First-principles data

| compound | symmetry | functional | remark | result |
|---|---|---|---|---|
| Ag1 Fe3 Mn4 O12 | Im-3 | r²SCAN | another spin order may be lower | total spin moment 1.0 μB/formula unit |
| Cd7 S8 Se8 Sn1 Zn8 | P1 | r²SCAN | - | magnetic moment 0.00 μB/formula unit |
| Ba1 O3 Pd1 | Pm-3m | r²SCAN | - | total magnetic moment per formula unit 0.57 μB |
| MoBr3 | Pmmn | r2SCANh | in its own antiferromagnetic order | magnetic moment 0.00 μB/formula unit |
| C26 Lu6 Zr21 | Fm-3m | r²SCAN | - | magnetic moment per formula unit 0.94 μB |
| Ac1 Ba2 Ce1 Se4 | P2/m | r2SCAN+rVV10 | - | magnetic moment 0.00 μB per formula unit |
| Nb1 O5 Ta1 | Pnma | HSE06 | - | total magnetic moment 0.00 μB per formula unit |
| F6 Hg1 Tl2 | Cmmm | r²SCAN | - | magnetic moment 0.00 μB/formula unit |